Calculated properties

PbIBr (space group Pnma, #62), iodine-site oxygen by r2SCAN+rVV10 with HSE06 band edges (remark: further charges may be stable) → spectral width of the emission at T = 300 K (e⁻ capture, initial q = 0) 0.52 eV
zircon-type YVO4, oxygen-site fluorine by HSE06 (remark: further charges may be stable) → free-to-bound emission linewidth at 300 K (hole capture in charge state 0) 0.79 eV